Computed values

| Formula | Space group | Functional | Electronic permittivity with the gap widened to HSE06's | Static permittivity with the gap widened to HSE06's |
|---|---|---|---|---|
| As3 Be2 P1 Si2 | #5 | PBEsol, with the gap widened to HSE06's | 9.2 | 10.3 |